Calculated properties

| formula | symmetry | theory | remark | result | experiment |
|---|---|---|---|---|---|
| rhombohedral vanadium(II) bromide | R-3m | r2SCAN+U+rVV10 | - | E_hull 0.0 meV/atom; density 4.54 g cm⁻³ | VBr2 (hexagonal, P-3m1): density 4.58 g/cm³ |
| monoclinic lanthanum magnesium rhodium oxide La2MgRhO6 | P21/c | DFT (r2SCAN) | - | E_hull 0.0 meV/atom; cohesive energy E_c 6.00 eV/atom; density 6.76 g cm⁻³ | - |
| Cu4O(PO4)2 | Pnma | DFT (r2SCAN) | - | E_hull 7 meV/atom; cohesive energy E_c 4.74 eV/atom; density 4.49 g cm⁻³ | - |
| YSAG (yttrium scandium aluminum garnet) | - | DFT (r2SCAN) | - | E_hull 0.0 meV/atom; cohesive energy E_c 6.97 eV/atom; density 4.46 g cm⁻³ | - |
| monoclinic Sn(BF4)F | Cc | r2SCAN+rVV10 | - | E_hull 0.0 meV/atom; cohesive energy E_c 4.86 eV/atom; density 3.81 g cm⁻³; formation energy E_f calculated with spin–orbit coupling (SOC) -2.826 eV/atom | - |
| triclinic C11H9F3RuS | P-1 | r2SCAN+rVV10 | - | E_hull 289 meV/atom; cohesive energy E_c 4.97 eV/atom; density 2.08 g cm⁻³ | - |
| monoclinic rubidium sodium actinium bromide Rb2NaAcBr6 | P21/c | r2SCAN+rVV10 | - | E_hull 55 meV/atom; cohesive energy E_c 3.64 eV/atom; density 4.09 g cm⁻³; formation energy E_f calculated with spin–orbit coupling (SOC) -2.082 eV/atom | - |
| Pr3NdZr4O14 | R-3m | DFT (r2SCAN) | 4f levels left out | E_hull 0.0 meV/atom; density 6.18 g cm⁻³ | - |
| cubic francium niobium chloride Fr2NbCl6 | Fm-3m | r2SCAN+rVV10 | - | E_hull 0.0 meV/atom; density 4.47 g cm⁻³; formation energy E_f calculated with spin–orbit coupling (SOC) -2.025 eV/atom | - |
| orthorhombic cesium radium iodide CsRa2I5 | Immm | r2SCAN+rVV10 | - | E_hull 65 meV/atom; cohesive energy E_c 3.36 eV/atom; density 4.97 g cm⁻³; formation energy E_f calculated with spin–orbit coupling (SOC) -1.918 eV/atom | - |
| monoclinic C5H6BrClN4 | C2/c | r2SCAN+rVV10 | - | E_hull 236 meV/atom; cohesive energy E_c 4.51 eV/atom; density 2.14 g cm⁻³ | - |
| monoclinic thallium cadmium tin chloride TlCdSnCl5 | C2/c | r2SCAN+rVV10 | - | E_hull 99 meV/atom; cohesive energy E_c 2.93 eV/atom; density 4.13 g cm⁻³; formation energy E_f calculated with spin–orbit coupling (SOC) -1.192 eV/atom | - |